With r²SCAN, we obtain for Ca$_{4}$Rh$_{6}$TlP$_{6}$ [Im$\bar{3}$m] a volume per atom of 17.5 Å3/atom.